Computed values

Pd4Cu3Al2 (space group P-3m1), (10-10) surface by DFT-r2SCAN -> WF 4.60 eV
MnPt7Si2(100) surface (space group I4/mmm), 7.9 Å film by HSE12s (remark: not the ground state) -> WF 5.05 eV
Ru5Rh, (100) film, about 12 Å thick ({10-11} on the underlying hexagonal axes), with Co for the outermost Ru by DFT-r2SCAN (remark: doubtful) -> WF 4.86 eV
YbZnIn (space group P63/mmc), (0001) surface, ending in half a plane of Yb over ZnIn by DFT-r2SCAN -> WF 2.58 eV
LaRu2P2(103) surface (space group I4/mmm), top layer Ru, then P by DFT-r2SCAN -> WF 3.90 eV
Pd2AuZn, film, in (110) orientation,, about 9 Å thick by DFT (LDA) -> WF 5.16 eV
rhombohedral Sb(01-12) surface, top layer Sb, then Sb by r²SCAN+rVV10 -> WF 4.26 eV; vs expt.: Sb (R-3m): work function = 4.63 eV (clean surface in vacuum)
CsUZrTe5(011) surface (space group Pmma), top layer Te, then U by r²SCAN+rVV10 -> WF 4.35 eV
ThTa3Ni2(11-20) surface (space group P6/mmm), no spin by DFT-r2SCAN -> WF 3.78 eV
CeRuRh(010) surface (space group Imma) by DFT-r2SCAN -> WF 3.15 eV
CsCl-type LaTl(111) surface by DFT-r2SCAN -> WF 3.35 eV
WTe5(001) surface (space group Cmcm) by r²SCAN+rVV10 -> WF 4.53 eV
FeB-type HfSi(211) surface by DFT-r2SCAN -> WF 3.84 eV
BaRh2Sb (space group R-3m), (11-20) surface, 4.5 Å film by DFT-PBEsol -> WF 3.78 eV
Ag4Cu(110) surface (space group Pmmm), 6.8 Å film by r²SCAN+SOC -> WF 4.48 eV
TmPdGa2(001) surface (space group Cmcm), top layer Ga, then TmPd by DFT-r2SCAN -> WF 4.09 eV